Simulation summary

Q: What does DFT-PBEsol give for BeGeN2 (space group I-42d)?
A: The unit cell volume (Z = 4) is 147.1 Å³.

Task: estimate the DFT-r2SCAN result for rhombohedral CoNi₃Si₄ (space group R3).
Answer: unit cell volume (hexagonal axes, Z = 3) 261.6 Å³

Task: estimate the DFT-PBE result for Pt6SnGeSi (space group P-6).
Answer: unit cell volume 146.2 Å³ and number of atoms in the cell 9

Task: estimate the r2SCAN+D3(BJ) result for SrK2O2 (space group C2/m) (remark: doubtful: it relaxed to a cell whose proportions differ from the given one's by over 8%).
Answer: unit cell volume 204.0 Å³ and number of formula units Z 2

Task: estimate the DFT-HSE06 result for LuPdP (space group Amm2).
Answer: unit cell volume (Z = 2) 108.6 Å³

Q: What does TM give for BeCdHgSe3 (space group Cm)?
A: The unit cell volume (12 atoms) is 289.4 Å³.

Task: estimate the PBEsol, at 300 K with vibrations, on the crystal relaxed again in that result for CrVO4-type indium vanadate.
Answer: unit cell volume 328.3 Å³, number of formula units Z 4 and volume per atom 13.68 Å³

Q: What does DFT-PBEsol give for orthorhombic CoSiTi (space group Pnma)?
A: The unit cell volume (12 atoms) is 152.6 Å³ and the volume per atom is 12.72 Å³.